Computed values

Task: estimate the PET-OMAD-S (machine-learned potential) result for Al1 Ga2 P2 Sb1 in Cm, no. 8.
Answer: lowest optical phonon at the zone centre (negative if imaginary) 73.80 cm⁻¹

Q: What does HSE06 hybrid DFT give for Au1 Ba2 Co1 N1 in P4/mmm, no. 123 (under 4.5 GPa pressure)?
A: The lowest optical phonon at the zone centre (negative if imaginary) is 30.24 cm⁻¹.

Task: estimate the GGA-PBEsol result for α-LaS2 in P21/c.
Answer: lowest optical phonon at the zone centre (negative if imaginary) 70.20 cm⁻¹, mean lattice thermal conductivity at 300 K 3.725 W/(m K) and mean lattice thermal conductivity at 300 K with a single isotope of each element 3.736 W/(m K)

Task: estimate the MACE-MPA-0+D3(BJ) (machine-learned potential) result for Ag1 Ga1 S1 Te1 in Cc, no. 9.
Answer: lowest optical phonon at the zone centre (negative if imaginary) 32.00 cm⁻¹

Task: estimate the PET-OMat-S (machine-learned potential) result for ordered Ta0.5Nb1.5CP in P3m1, no. 156.
Answer: lowest optical phonon at the zone centre (negative if imaginary) 104.0 cm⁻¹

Q: What does DFT-LDA give for Cr3 Mn1 Te4 in P-42m, no. 111?
A: The lowest optical phonon at the zone centre (negative if imaginary) is 12.39 cm⁻¹.

Q: What does PET-OMat-S (machine-learned potential) give for Ni8 Pd1 in I4/mmm, no. 139?
A: The lowest optical phonon at the zone centre (negative if imaginary) is 148.6 cm⁻¹.

Task: estimate the r2SCAN meta-GGA result for wurtzite InAs (uniaxially strained by -0.8% along [0001]).
Answer: lowest optical phonon at the zone centre (negative if imaginary) 41.23 cm⁻¹

Q: What does PET-OMAD-S (machine-learned potential) give for Al2 Pt1 Sc6 in P-62m, no. 189?
A: The lowest optical phonon at the zone centre (negative if imaginary) is 81.07 cm⁻¹.

Task: estimate the GGA-PBEsol result for Ca1 Cu4 La1 in Imm2, no. 44 (with the lattice vectors of CaLaAu4).
Answer: lowest optical phonon at the zone centre (negative if imaginary) -27.08 cm⁻¹

Task: estimate the r2SCAN meta-GGA result for Al2 As1 In2 N3 in Cm, no. 8.
Answer: lowest optical phonon at the zone centre (negative if imaginary) 83.83 cm⁻¹

Task: estimate the r2SCAN meta-GGA result for Cu7Sn in Fm-3m.
Answer: lowest optical phonon at the zone centre (negative if imaginary) 80.54 cm⁻¹